Crystal & Space group & Theory & Result \\
\hline
Rh4Pd2In2C & P4/mmm & DFT-r2SCAN & volume of the unit cell (9 atoms) 131.1 Å³ \\
TaNbInC & P-3m1 & DFT-HSE06 & volume of the unit cell 124.2 Å³; number of atoms in the cell 8 \\
In$_3$GaAs$_4$ & R3m & PET-OMat-S (machine-learned potential) & volume of the unit cell (hexagonal axes) 677.5 Å³; number of formula units Z 3 \\
CdNb$_2$O$_6$ & Amm2 & SG4 & volume of the unit cell (Z = 2) 352.2 Å³ \\
marcasite-type OsP$_2$ & - & DFT (LDA) & volume of the unit cell 85.95 Å³; number of atoms in the cell 6 \\
Ta$_5$Co & P4/mmm & r2SCAN-L & volume of the unit cell 101.2 Å³; number of atoms in the cell 6 \\
GaAlPSb & Pmm2 & SevenNet-0 (machine-learned potential) & volume of the unit cell 99.46 Å³; number of atoms in the cell 4 \\
K$_3$CuS$_2$ & I4$_1$/amd & DFT-r2SCAN & volume of the unit cell 1373 Å³; number of formula units Z 8 \\
Be$_2$Br$_3$Cl & Cm & PBEsol+D3 & volume of the unit cell (12 atoms) 290.4 Å³; volume per atom 24.20 Å³ \\
rock salt MoN & - & SevenNet-0 (machine-learned potential) & volume of the unit cell (Z = 4) 82.62 Å³ \\
CsK2Cu3As2 & R-3m & WC & volume of the unit cell (hexagonal axes, 24 atoms) 596.1 Å³ \\
Hf$_5$Zn$_2$Al & I4/mmm & PET-MAD-S 1.6 (machine-learned potential) & volume of the unit cell 302.9 Å³; number of formula units Z 2; volume per atom 18.93 Å³ \\
LiGaSe$_2$ & Pna2$_1$ & revPBE & volume of the unit cell 399.8 Å³; number of atoms in the cell 16 \\
YInP$_2$ & R-3m & PET-OMat-S (machine-learned potential) & volume of the unit cell (hexagonal axes) 265.1 Å³; number of formula units Z 3 \\
In$_2$AsBi & P4mm & rev-vdW-DF2 & volume of the unit cell (Z = 1) 109.9 Å³; volume per atom 27.47 Å³ \\
CaGa$_2$As$_2$O$_7$ & R32 & r2SCAN+rVV10 & volume of the unit cell (hexagonal axes) 540.0 Å³; number of formula units Z 3 \\